First-principles data

Formula	Symmetry	Functional	Energy above the convex hull [meV atom⁻¹]	Cohesive energy per atom [eV per atom]	Electronic DOS g(E_F) [per eV per atom]	Sommerfeld constant without mass enhancement [mJ/(mol K²)]	Mass per unit volume [g cm⁻³]	Energy of formation including the spin-orbit interaction [eV per atom]
BaTi4Te8	R-3m	r²SCAN+rVV10	59	4.21	0.56	17.2	5.16	-0.981
TiAgAuIn	I-4m2, no. 119	r2SCAN	93	3.54	0.42	3.92	10.74	-0.214